At the DFT-r2SCAN level, Y4SiSe3 (I4/mmm) shows a cell volume of 388.5 Å³ and a number of formula units Z of 2.
At the r²SCAN+rVV10 level, Cs3Rb2I5 (C2/m) shows a unit cell volume of 1064 Å³ and a number of atoms in the cell of 20.
According to PET-OMat-S (machine-learned potential), Nb₄W₂TaMo₃ (#38) has a unit cell volume of 340.6 Å³ and a number of formula units Z of 2.
According to r²SCAN+U, SnV₆O₁₂ (#2) has a volume of the conventional unit cell of 446.1 Å³ and a number of atoms in the cell of 38.
According to DFT (LDA), SnSb₂Te₄ (#166) has a volume of the conventional unit cell (hexagonal axes, 21 atoms) of 653.9 Å³.
According to DFT-PBEsol, BaCuSnGe₂ (#107) has a cell volume (10 atoms) of 224.3 Å³ and a volume per atom of 22.43 Å³.
According to HISS, TaOsRh₂ (#123) has a cell volume of 57.10 Å³ and a number of formula units Z of 1.
According to DFT-PBEsol, InAl₄GaN₆ (#8) has a cell volume V of 271.8 Å³, a number of atoms in the cell of 24 and a volume per atom of 11.33 Å³.
According to DFT-r2SCAN, InGa₄AsSb₄ (#44) has a unit cell volume (20 atoms) of 574.3 Å³ and a volume per atom of 28.71 Å³.
According to r²SCAN+rVV10, FeCo2Ni (C2/m) has a cell volume of 87.08 Å³ and a number of formula units Z of 2.
At the PET-OMat-S (machine-learned potential) level, L10 PtV shows a unit cell volume (Z = 1) of 28.52 Å³.
According to DFT-r2SCAN, Ti2W2Co2NiPt (Cmmm) has a cell volume (Z = 2) of 215.8 Å³.